First-principles data

## Zr2HfCa3N6 (space group C2/m, #12), Al substituting for Hf, at the chemical potential limit most favorable to the defect
r2SCAN with HSE06 band edges results
formation energy with Fermi level at valence band top (charge +3): 2.15 eV
formation energy with Fermi level at valence band top (charge +2): 2.60 eV
formation energy with Fermi level at valence band top (charge +1): 3.57 eV
formation energy with Fermi level at valence band top (charge -1): 3.13 eV

## CePbK2S4 (space group P2/m, #10)
r2SCAN+rVV10 results
electrons per atom (filled shells, K 3p): 6.0
band centre from the valence band top (filled shells, K 3p): -13.32 eV
electrons per atom (filled shells, Pb 6s): 1.9
band centre from the valence band top (filled shells, Pb 6s): -6.36 eV
electrons per atom (filled shells, Pb 6p): 1.5
electrons per atom (filled shells, Ce 5d): 2.1

## MoP2 (space group Cmc21)
DFT-r2SCAN results
rms displacement along one axis at 298 K (Mo): 0.047 Å
rms displacement along one axis at 298 K (P): 0.060 Å

## Ga2ZnCo4Fe (space group P4/mmm, #123)
SevenNet-l3i5 (machine-learned potential) results
shear modulus (Hill average): 52.85 GPa
Young's modulus (Hill average): 144.2 GPa
elastic constant C11: 290.7 GPa
elastic constant C12: 82.90 GPa
elastic constant C13: 162.4 GPa
elastic constant C33: 204.1 GPa